Computed values

According to HSE06, Cs2PoI4 (space group #139) has a calculated band gap of 2.28 eV.

According to DD-r2SCANH with spin-orbit coupling, K2NiF4-type Ba2ZrO4 has a calculated band gap of 5.65 eV.